Q: What does r2SCAN give for Sr2InGa2 in C2/m?
A: The energy above hull is 54 meV/atom, the cohesive energy is 2.87 eV/atom, the states at Fermi level is 0.45 per eV per atom, the unenhanced Sommerfeld coefficient is 5.30 mJ/(mol K²) and the density is 5.04 g/cm³.

Task: estimate the r²SCAN+rVV10 result for KAm2Cl6 in P-31m.
Answer: energy above hull 55 meV/atom, cohesive energy 4.01 eV/atom, states at Fermi level 0.67 per eV per atom, unenhanced Sommerfeld coefficient 14.31 mJ/(mol K²), density 4.22 g/cm³ and formation energy with spin-orbit coupling -2.443 eV/atom